r²SCAN run on cubic PtIn6Ge2O9 [Fm-3m] finished: vibrational free energy (50 K) = 55 meV/atom, vibrational free energy (100 K) = 53 meV/atom, vibrational free energy (200 K) = 40 meV/atom, vibrational free energy (298 K) = 18 meV/atom, vibrational free energy (600 K) = -85 meV/atom, vibrational free energy (1000 K) = -280 meV/atom
r²SCAN run on rhombohedral Hf8C5N3 [R-3m] finished: vibrational free energy (50 K) = 65 meV/atom, vibrational free energy (100 K) = 63 meV/atom, vibrational free energy (200 K) = 53 meV/atom, vibrational free energy (298 K) = 35 meV/atom, vibrational free energy (600 K) = -56 meV/atom, vibrational free energy (1000 K) = -231 meV/atom
r²SCAN run on tetragonal CaScS2F [P4/nmm] finished: vibrational free energy (50 K) = 42 meV/atom, vibrational free energy (100 K) = 40 meV/atom, vibrational free energy (200 K) = 28 meV/atom, vibrational free energy (298 K) = 5 meV/atom, vibrational free energy (600 K) = -105 meV/atom, vibrational free energy (1000 K) = -309 meV/atom
r²SCAN run on MgSn(AsO4)2 [C2/m] finished: vibrational free energy (50 K) = 78 meV/atom, vibrational free energy (100 K) = 77 meV/atom, vibrational free energy (200 K) = 69 meV/atom, vibrational free energy (298 K) = 55 meV/atom, vibrational free energy (600 K) = -23 meV/atom, vibrational free energy (1000 K) = -180 meV/atom
r²SCAN run on titanite-type CaGe2O5 [C2/c] finished: vibrational free energy (50 K) = 75 meV/atom, vibrational free energy (100 K) = 74 meV/atom, vibrational free energy (200 K) = 66 meV/atom, vibrational free energy (298 K) = 52 meV/atom, vibrational free energy (600 K) = -25 meV/atom, vibrational free energy (1000 K) = -182 meV/atom
r²SCAN run on tetragonal Cu4HfS4 [I-42m] finished: vibrational free energy (50 K) = 33 meV/atom, vibrational free energy (100 K) = 29 meV/atom, vibrational free energy (200 K) = 9 meV/atom, vibrational free energy (298 K) = -22 meV/atom, vibrational free energy (600 K) = -157 meV/atom, vibrational free energy (1000 K) = -396 meV/atom
r²SCAN run on monoclinic GaSbO4 [P2_1/c] finished: vibrational free energy (50 K) = 75 meV/atom, vibrational free energy (100 K) = 75 meV/atom, vibrational free energy (200 K) = 68 meV/atom, vibrational free energy (298 K) = 54 meV/atom, vibrational free energy (600 K) = -21 meV/atom, vibrational free energy (1000 K) = -175 meV/atom
r2SCAN+rVV10 run on monoclinic NiAu2(NH3)2(CN)4 [C2/c] finished: vibrational free energy (50 K) = 164 meV/atom, vibrational free energy (100 K) = 162 meV/atom, vibrational free energy (200 K) = 151 meV/atom, vibrational free energy (298 K) = 134 meV/atom, vibrational free energy (600 K) = 53 meV/atom, vibrational free energy (1000 K) = -98 meV/atom
r2SCAN+rVV10 run on Ba6IrP2Br3 [C2/m] finished: vibrational free energy (50 K) = 17 meV/atom, vibrational free energy (100 K) = 9 meV/atom, vibrational free energy (200 K) = -22 meV/atom, vibrational free energy (298 K) = -65 meV/atom, vibrational free energy (600 K) = -242 meV/atom, vibrational free energy (1000 K) = -535 meV/atom
r2SCAN+U run on HT-LiCoO2 finished: vibrational free energy (50 K) = 81 meV/atom, vibrational free energy (100 K) = 80 meV/atom, vibrational free energy (200 K) = 76 meV/atom, vibrational free energy (298 K) = 67 meV/atom, vibrational free energy (600 K) = 3 meV/atom, vibrational free energy (1000 K) = -134 meV/atom
r2SCAN+U run on tetragonal SnVO4 [I4_1md] finished: vibrational free energy (50 K) = 72 meV/atom, vibrational free energy (100 K) = 71 meV/atom, vibrational free energy (200 K) = 64 meV/atom, vibrational free energy (298 K) = 50 meV/atom, vibrational free energy (600 K) = -28 meV/atom, vibrational free energy (1000 K) = -186 meV/atom
r2SCAN+U+rVV10 run on tetragonal Sr2FeO3Br [P4/nmm] finished: vibrational free energy (50 K) = 47 meV/atom, vibrational free energy (100 K) = 44 meV/atom, vibrational free energy (200 K) = 30 meV/atom, vibrational free energy (298 K) = 6 meV/atom, vibrational free energy (600 K) = -105 meV/atom, vibrational free energy (1000 K) = -311 meV/atom
r²SCAN run on RbScO2 [P63/mmc] finished: vibrational free energy (50 K) = 53 meV/atom, vibrational free energy (100 K) = 51 meV/atom, vibrational free energy (200 K) = 40 meV/atom, vibrational free energy (298 K) = 20 meV/atom, vibrational free energy (600 K) = -79 meV/atom, vibrational free energy (1000 K) = -267 meV/atom
r2SCAN+U run on monoclinic CuCr(PO4)2 [P2_1/m] finished: vibrational free energy (50 K) = 91 meV/atom, vibrational free energy (100 K) = 90 meV/atom, vibrational free energy (200 K) = 84 meV/atom, vibrational free energy (298 K) = 72 meV/atom, vibrational free energy (600 K) = 4 meV/atom, vibrational free energy (1000 K) = -137 meV/atom
r2SCAN+rVV10 run on monoclinic Ba3In2As4 [C2/c] finished: vibrational free energy (50 K) = 20 meV/atom, vibrational free energy (100 K) = 13 meV/atom, vibrational free energy (200 K) = -15 meV/atom, vibrational free energy (298 K) = -55 meV/atom, vibrational free energy (600 K) = -221 meV/atom, vibrational free energy (1000 K) = -501 meV/atom
r²SCAN run on LiZrNiGa [F-43m] finished: vibrational free energy (50 K) = 44 meV/atom, vibrational free energy (100 K) = 42 meV/atom, vibrational free energy (200 K) = 28 meV/atom, vibrational free energy (298 K) = 6 meV/atom, vibrational free energy (600 K) = -105 meV/atom, vibrational free energy (1000 K) = -309 meV/atom